DFT results

Formula	Symmetry	Functional	Result
Hf15In4Al	P4/mmm	r2SCAN	E_above_hull 5 meV atom⁻¹; cohesive energy per atom 5.63 eV atom⁻¹; electronic DOS g(E_F) 0.72 per eV per atom; γ_band 34.0 mJ/(mol K²); density 12.38 g/cm^3; formation energy E_f calculated with spin–orbit coupling (SOC) -0.193 eV atom⁻¹
BaEuZn₂O₂Se₂	P3m1	r2SCAN	E_above_hull 39 meV atom⁻¹; cohesive energy per atom 4.21 eV atom⁻¹; electronic DOS g(E_F) 0.21 per eV per atom; γ_band 3.92 mJ/(mol K²); density 5.88 g/cm^3
Sc2Pd5In	Pbam	r2SCAN	E_above_hull 19 meV atom⁻¹; cohesive energy per atom 4.73 eV atom⁻¹; electronic DOS g(E_F) 0.65 per eV per atom; γ_band 12.32 mJ/(mol K²); density 9.25 g/cm^3
ScHfTi	Cmcm	r2SCAN	E_above_hull 52 meV atom⁻¹; cohesive energy per atom 4.98 eV atom⁻¹; electronic DOS g(E_F) 0.88 per eV per atom; γ_band 6.18 mJ/(mol K²); density 7.09 g/cm^3; formation energy E_f calculated with spin–orbit coupling (SOC) 0.039 eV atom⁻¹
La3Mg3Al8	Immm	r2SCAN	E_above_hull 13 meV atom⁻¹; cohesive energy per atom 3.64 eV atom⁻¹; electronic DOS g(E_F) 0.41 per eV per atom; γ_band 13.6 mJ/(mol K²); density 3.72 g/cm^3
Ce₂Co₃Si₅	Ibam	r2SCAN	E_above_hull 0.0 meV atom⁻¹; cohesive energy per atom 5.24 eV atom⁻¹; electronic DOS g(E_F) 0.36 per eV per atom; γ_band 8.5 mJ/(mol K²); density 6.55 g/cm^3
MnCo₃Pt₄	Pmma	r2SCAN	E_above_hull 61 meV atom⁻¹; cohesive energy per atom 5.27 eV atom⁻¹; electronic DOS g(E_F) 0.54 per eV per atom; γ_band 10.16 mJ/(mol K²); density 15.36 g/cm^3; formation energy E_f calculated with spin–orbit coupling (SOC) -0.243 eV atom⁻¹
Bi₂MgRhO₆	P2₁/c	r2SCAN	E_above_hull 40 meV atom⁻¹; cohesive energy per atom 4.37 eV atom⁻¹; electronic DOS g(E_F) 0.23 per eV per atom; γ_band 5.4 mJ/(mol K²); density 8.71 g/cm^3; formation energy E_f calculated with spin–orbit coupling (SOC) -1.403 eV atom⁻¹
CrFe₁₄Ga	Cmmm	r2SCAN	E_above_hull 29 meV atom⁻¹; cohesive energy per atom 4.48 eV atom⁻¹; electronic DOS g(E_F) 0.56 per eV per atom; γ_band 21.3 mJ/(mol K²); density 7.86 g/cm^3
Ag₄Au₄Ga	I4/mmm	r2SCAN	E_above_hull 48 meV atom⁻¹; cohesive energy per atom 3.17 eV atom⁻¹; electronic DOS g(E_F) 0.25 per eV per atom; γ_band 5.31 mJ/(mol K²); density 13.83 g/cm^3; formation energy E_f calculated with spin–orbit coupling (SOC) -0.056 eV atom⁻¹
La₃AuGa₃	C2/m	r2SCAN	E_above_hull 47 meV atom⁻¹; cohesive energy per atom 4.15 eV atom⁻¹; electronic DOS g(E_F) 0.56 per eV per atom; γ_band 9.31 mJ/(mol K²); density 7.46 g/cm^3; formation energy E_f calculated with spin–orbit coupling (SOC) -0.770 eV atom⁻¹
Pt₂CuGa	P4/mmm	r2SCAN	E_above_hull 6 meV atom⁻¹; cohesive energy per atom 5.04 eV atom⁻¹; electronic DOS g(E_F) 0.19 per eV per atom; γ_band 1.80 mJ/(mol K²); density 15.56 g/cm^3; formation energy E_f calculated with spin–orbit coupling (SOC) -0.487 eV atom⁻¹